Computed values

| Crystal | Method | Remark | Result |
|---|---|---|---|
| F-43m CdS(110) on I-42d CuGaSe2(101) | r2SCAN+rVV10 | - | ideal work of separation 0.531 J m⁻²; minimum distance across the interface d_min 2.18 Å; interface dipole potential step ΔV 0.289 eV |
| Pbca ZnSb(010) on I-42d CuGaSe2(101) | r2SCAN+rVV10 | - | ideal work of separation 0.533 J m⁻²; minimum distance across the interface d_min 2.40 Å; interface dipole potential step ΔV -0.574 eV |
| cubic LaZn(110)/hexagonal Ru(0001) junction, coincidence cell 4 | r2SCAN+rVV10 | - | ideal work of separation 3.50 J m⁻²; minimum distance across the interface d_min 2.53 Å; contact potential difference -1.93 eV |
| P63/mmc NiSb(10-10) on Pnma NdBO3(100) | r2SCAN+rVV10 | this method failed a lab check: work of separation | ideal work of separation 0.60 J m⁻² |
| rhombohedral InSe(0001)/rhombohedral Sr2NBr(0001) junction | r2SCAN+rVV10 | - | ideal work of separation 0.16 J m⁻²; minimum distance across the interface d_min 3.70 Å; interface dipole potential step ΔV 0.11 eV |
| Li(110) in contact with HfC(001) | r2SCAN+rVV10 | - | ideal work of separation 1.61 J m⁻²; effective work of adhesion min(W_sep, 2γ_metal) 1.10 J m⁻²; wetting angle θ 0 °; metal–substrate distance 1.98 Å |
| cubic Laves phase ScNi2(111)/rhombohedral Sr3P2O8(0001) junction | r2SCAN+rVV10 | this method failed a lab check: work of separation | ideal work of separation 1.08 J m⁻² |
| hexagonal Tm(0001)/tetragonal MgF2(100) junction | r2SCAN+rVV10 | this method failed a lab check: work of separation | ideal work of separation 1.05 J m⁻² |
| cubic LuNiSb(110)/cubic HfPdSn(110) junction | r2SCAN+rVV10 | - | ideal work of separation 3.78 J m⁻²; minimum distance across the interface d_min 2.56 Å; interface dipole potential step ΔV -0.63 eV |
| trigonal BaMg2P2(0001)/hexagonal WSe2(0001) junction | r2SCAN+rVV10 | - | ideal work of separation 0.396 J m⁻²; minimum distance across the interface d_min 2.99 Å; interface dipole potential step ΔV -0.0930 eV |